DFT results

Crystal; Space group; System; Theory; Remark; Result
hexagonal InGaO3; -; oxygen-site nitrogen (N_{O}), 2b site (0, 0, 0.25), under growth conditions most favorable to the defect; r2SCAN with HSE06 band edges; -; "formation energy in the 0 charge state with the Fermi level at the valence band maximum 2.07 eV; formation energy in the -1 charge state with the Fermi level at the valence band maximum 4.84 eV"
LBGO stillwellite; P3_1, #144; boron-site beryllium (Be_{B}), at the chemical potential limit most favorable to the defect; r2SCAN with HSE06 band edges; -; "formation energy in the +1 charge state with the Fermi level at the valence band maximum 0.63 eV; formation energy in the 0 charge state with the Fermi level at the valence band maximum 1.11 eV; formation energy in the -1 charge state with the Fermi level at the valence band maximum 2.72 eV"
Tb3Cu3Sb4; I-43d, #220; copper-site vanadium, at the chemical potential limit most favorable to the defect; r2SCAN with HSE06 band edges; further charges may be stable; "formation energy in the 0 charge state with the Fermi level at the valence band maximum 2.28 eV; formation energy in the -1 charge state with the Fermi level at the valence band maximum 2.48 eV; formation energy in the -2 charge state with the Fermi level at the valence band maximum 3.60 eV"
barium copper tin sulfide; P3_121, #152; sulfur-site nitrogen (N_{S}), Wyckoff position 6c at (0.11, 0.77, 0.5), growth conditions giving the defect its lowest formation energy; r2SCAN with HSE06 band edges; -; "formation energy in the +1 charge state with the Fermi level at the valence band maximum 3.94 eV; formation energy in the 0 charge state with the Fermi level at the valence band maximum 3.00 eV; formation energy in the -1 charge state with the Fermi level at the valence band maximum 3.79 eV"
monoclinic lanthanum orthovanadate; -; oxygen-site fluorine (F_{O}), Wyckoff site 4e at 0.39, 0.22, 0.12, growth conditions giving the lowest defect formation energy; r2SCAN with HSE06 band edges; further charges may be stable; "formation energy in the +1 charge state with the Fermi level at the valence band maximum -2.53 eV; formation energy in the 0 charge state with the Fermi level at the valence band maximum 1.05 eV"
Ti3O3N2; Cmcm, #63; nitrogen vacancy defect (Vac_{N}), in equilibrium with the competing phases the host would decompose into; r2SCAN with HSE06 band edges; further charges may be stable; "formation energy in the +3 charge state with the Fermi level at the valence band maximum -3.62 eV; formation energy in the +2 charge state with the Fermi level at the valence band maximum -1.69 eV; formation energy in the +1 charge state with the Fermi level at the valence band maximum 0.23 eV"
Ga2GeO5; Cmcm, #63; oxygen-site fluorine (F_{O}), 8f (0, 0.31, 0.59), growth conditions giving the lowest defect formation energy; r2SCAN with HSE06 band edges; -; "formation energy in the +1 charge state with the Fermi level at the valence band maximum -2.88 eV; formation energy in the 0 charge state with the Fermi level at the valence band maximum 1.65 eV"
MgAgAs-type TiPtGe; -; germanium-site arsenic (As_{Ge}), at the chemical potential limit most favorable to the defect; r2SCAN with HSE06 band edges; further charges may be stable; "formation energy in the +1 charge state with the Fermi level at the valence band maximum -0.68 eV; formation energy in the 0 charge state with the Fermi level at the valence band maximum 0.93 eV"